Computed values

PET-OMat-S+D3(BJ) (machine-learned potential) predicts that Sr6Sb2AsBr3 (C2/m) has a cell volume V of 830.8 Å³, a number of formula units Z of 2 and a volume per atom of 34.62 Å³.
LDA predicts that TiSiC2 (P3m1) has a unit cell volume (4 atoms) of 44.77 Å³.
r²SCAN gives Lu5BiTe4 (Immm) a unit-cell volume of 555.4 Å³ and a number of formula units Z of 2.
r²SCAN predicts that LiScGaZr2N5 (P3m1) has a unit cell volume (Z = 1) of 120.1 Å³ and a volume per atom of 12.01 Å³.